Computed values

Compound & Space group & Case & experiment & Functional & Remark & Result \\
\hline
Rb2CeO3 & C2/m & - & - & r2SCAN & - & hole effective mass at 18 degrees from the crystallographic a direction 2.6 mₑ; hole effective mass along b 5.0 mₑ; hole mass 18° off the ab-plane normal 5.9 mₑ \\
α-BeH2 & Ibam & - & BeH2 (phase not stated): formation enthalpy -4.55 kcal/mol (298 K) & r2SCAN & - & ΔH$_f$ -0.09 eV atom⁻¹ \\
V$_4$MnRu & Cmmm, no. 65 & - & - & r2SCAN & - & stiffness coefficient c$_{11}$ 281 GPa; stiffness coefficient c$_{12}$ 67.7 GPa; stiffness coefficient c$_{13}$ 115 GPa; stiffness coefficient c$_{22}$ 330 GPa; stiffness coefficient c$_{23}$ 68.4 GPa; stiffness coefficient c$_{33}$ 287 GPa \\
monoclinic ZrO$_2$ & P2$_1$/c, no. 14 & Nb–Y defect pair ($\mathrm{Nb_{Zr}}$–$\mathrm{Y_{Zr}}$) & - & PBE0 & - & (1+/0) donor level above the valence band 0.71 eV; (0/1-) acceptor level above the valence band 4.40 eV; (1-/2-) double acceptor level above the valence band 5.02 eV \\
Li$_8$IrO$_6$ & R$\bar{3}$, no. 148 & - & - & HSE06 & - & calculated band gap 1.60 eV \\
Ca$_4$Mg$_4$Fe$_3$H$_{22}$ & P$\bar{4}$3m, no. 215 & conduction electrons & - & HSE06+SOC & - & Seebeck coefficient (1e+18 cm⁻³ doping, 300 K) -540 uV/K; Seebeck coefficient (1e+19 cm⁻³ doping, 300 K) -347 uV/K; Seebeck coefficient (1e+20 cm⁻³ doping, 300 K) -186 uV/K; Seebeck coefficient (1e+21 cm⁻³ doping, 300 K) -73 uV/K \\
Eu$_3$S$_4$ & I$\bar{4}$3d, no. 220 & - & density 6.27 g/cm³ (x-ray) & r2SCAN & - & mass per unit volume 6.15 g/cm³ \\
BaTaF₇ & Pa-3 & hydrogen interstitial & - & DD-RSH-CAM & - & (1+/1-) transition level above the valence band 8.77 eV; (1+/1-) transition level below the conduction band 2.94 eV \\
InNbO$_4$ & C2/m, no. 12 & T/K = 300 & - & r2SCAN & - & lattice thermal conductivity κ$_L$ in the a direction 5.6 W/mK; lattice thermal conductivity along the b axis 9.1 W/mK; LTC along the c-axis 4.8 W/mK \\
Rh$_2$Zn$_3$Sn$_2$ & P6$_3$/mmc, no. 194 & - & - & r2SCAN & - & atomic volume 17.4 Å³ per atom \\
Ca$_4$AgAl$_3$ & Pmm2, no. 25 & - & - & r2SCAN & - & wavelength at the reflectance minimum 530 nm; R at the reflectance dip 59 % \\
AgBC4N4 & P-43m & +2.25% uniaxial strain along [111] & - & MVS & - & calculated band gap 4.64 eV \\
MgTi$_4$C$_3$ & R$\bar{3}$m, no. 166 & - & - & r2SCAN & - & rms electron velocity at the Fermi level 2.81 10⁵ m/s; plasma frequency ω$_p$ along a 2.80 eV; b-axis plasma energy ħω_p 2.80 eV; ω$_p$,c 2.25 eV \\
Tl$_2$U$_2$TiS$_6$ & C2/m, no. 12 & - & - & HSE06 & - & calculated band gap 0.66 eV \\
Pt$_7$I$_8$Br$_6$ & Cmce, no. 64 & temperature: 300 & - & Boltzmann equation in r2SCAN+rVV10 & - & ⟨Γ/ω⟩ (phonon BTE, r2SCAN, 300 K) 2.34 %; relative coherence contribution to the lattice thermal conductivity at 300 K (BTE, r2SCAN) 10.39 % \\
CuFeAlS$_4$ & P4$_1$22, no. 91 & - & - & r2SCAN & - & logarithmic volume derivative of the magnetic moment 1.65; bulk modulus under hydrostatic loading 96.0 GPa \\
MgFeAlO4 & Imma & - & - & r2SCAN+U & - & Néel point 20 K; magnetic transition temperature from mean-field theory (MFT) 37 K; Weiss constant θ -109 K; magnon bandwidth 7.3 meV; maximum spin wave speed c$_{max}$ 3.0 km/s; minimum magnon velocity v$_{min}$ 0.65 km/s \\
CsCrP$_2$Se$_3$S$_4$ & C2, no. 5 & - & - & r2SCAN+rVV10 & - & P–S nearest-neighbor distance 2.02 Å; P–Se nearest-neighbor distance 2.19 Å; Cr–S nearest-neighbor distance 2.43 Å; Cs–S nearest-neighbor distance 3.60 Å \\
SrP$_2$O$_6$ & P2$_1$/c, no. 14 & - & - & r2SCAN & - & rms displacement u$_{rms}$ of O along [100] at T = 298 K 0.110 Å; RMS atomic displacement (O, b axis, 298 K) 0.117 Å; root-mean-square displacement of oxygen along the c axis at 298 K 0.121 Å \\
LaGaSe$_2$ & Pm, no. 6 & - & - & r2SCAN+rVV10 and r2SCAN & - & mean longitudinal optical phonon energy 23 meV \\
L10 AuCu & - & Sb replacing Cu ($\mathrm{Sb_{Cu}}$), 1 in every 16 substituted & - & HSE06 & - & density of states N(E) averaged over approximately E$_F$ ± 0.4 eV 0.230 states/eV per atom \\
LaRh$_2$SnP & P4/nmm, no. 129 & - & - & r2SCAN & - & partial DOS of La 5d states at E$_F$ per eV and La atom 0.58; partial DOS of La 4f states at E$_F$ per eV and La atom 0.069; partial DOS of Rh 4d states at E$_F$ per eV and Rh atom 0.62; partial DOS of Sn 5s states at E$_F$ per eV and Sn atom 0.039; partial DOS of Sn 5p states at E$_F$ per eV and Sn atom 0.27; partial DOS of P 3p states at E$_F$ per eV and P atom 0.41 \\
Ag$_2$MgSiO$_4$ & I$\bar{4}$, no. 82 & - & - & HSE06 & or more & minimum vertical separation between the two lowest conduction bands near the CBM (HSE06) 3 eV \\
LaNiBN & P4/nmm, no. 129 & - & - & r2SCAN & - & centroid of the La-projected phonon DOS 131 cm^-1; centroid of the Ni-projected phonon DOS 189 cm^-1; centroid of the B-projected phonon DOS 511 cm^-1; centroid of the N-projected phonon DOS 439 cm^-1 \\
SO2Cl2 & Fdd2 & - & - & r2SCAN+rVV10 & - & atomic volume 20.7 Å³ per atom \\
ordered PbS$_{0.8}$Te$_{0.2}$ & R$\bar{3}$m, no. 166 & (11$\bar{2}$0)-plane biaxial strain: +2%, cell clamped out of plane & - & HSE06 & - & min. optical phonon freq. at Γ (imag. as negative) -60.15 cm^-1 \\
ZnSbF$_6$ & R$\bar{3}$, no. 148 & - & - & r2SCAN & - & electronic density of states at the Fermi level N(E$_F$) 0.30 per eV per atom \\
RbNa2P & Fm-3m & - & - & r2SCAN+rVV10 & - & mass per unit volume 2.78 g/cm³; formation energy with respect to competing phases 42 meV/atom; E$_{coh}$ 2.04 eV atom⁻¹ \\
Cu$_2$MgSn$_3$S$_8$ & R$\bar{3}$m, no. 166 & - & - & r2SCAN & - & average on-site force constant of Cu 56 N/m; average on-site force constant of Mg 98 N/m; average on-site force constant of Sn 169 N/m; average on-site force constant of S 132 N/m \\
Li$_2$Nb$_5$Pd & Cmmm, no. 65 & - & - & r2SCAN & - & net magnetization 0.00 μ_B/atom \\
CrPt$_{12}$ & Im$\bar{3}$, no. 204 & - & - & WC & not the ground state & density of states N(E) averaged over approximately E$_F$ ± 0.4 eV 1.330 states/eV per atom; spin polarization near the Fermi level 17.90 %; maximum spin magnetic moment on a single atom 1.287 Bohr magnetons \\
BeCdSe2 & Pmc21 & - & - & HSE06 & - & calculated band gap 2.50 eV \\